DFT results

Formula & Space group & Case & Functional & Remark & Result \\
\hline
rubidium niobate (RbNbO$_3$) & R3m & - & SevenNet-l3i5 (machine-learned potential) & without LO-TO splitting & top zone-centre optical mode 600 cm^-1 \\
BeSiSb$_2$ & I-42d & hole carriers & HSE06 + spin-orbit coupling & - & peak relaxation-time-normalized power factor at 600 K with S at least 100 μV K⁻¹ in absolute value 16 ×10¹⁰ W/(m K² s); peak relaxation-time-normalized power factor at 900 K with S at least 100 μV K⁻¹ in absolute value 36 ×10¹⁰ W/(m K² s) \\
ordered Hf$_{1.5}$Ti$_{1.5}$Al & Pmmm & - & DFT (r2SCAN) & - & partial DOS of Hf 5d states at E$_F$ per eV and Hf atom 0.83; partial DOS of Ti 3d states at E$_F$ per eV and Ti atom 1.09; partial DOS of Al 3p states at E$_F$ per eV and Al atom 0.21 \\
LaNiCuAl & R3m & (10-11) surface plane, top layer Cu, then La & DFT (r2SCAN) & - & work function 3.62 eV \\
KAgPuCl$_5$ & C2/c & - & r²SCAN+U & - & net magnetic moment μ 0.62 Bohr magnetons per atom \\
CsK$_2$Ho(PO$_4$)$_2$ & P-3m1 & point defect $\mathrm{Zr_{Ho}}$ & hybrid DFT (HSE06) & 4f levels left out & (+/0) level relative to the valence band maximum 5.03 eV; (+/0) level's depth below the conduction band minimum 1.77 eV; (0/-) level relative to the valence band maximum 6.33 eV; (0/-) level's depth below the conduction band minimum 0.47 eV \\
Fe$_4$RuIr$_5$ & P4/mmm & - & r²SCAN + spin-orbit coupling & - & magnetocrystalline anisotropy constant -5.03 MJ/m³; magnetic anisotropy energy (MAE) -1.1 meV per magnetic atom \\
D03 TaW$_3$ & - & - & DFT (r2SCAN) & - & G-modulus 128 GPa; E 335 GPa \\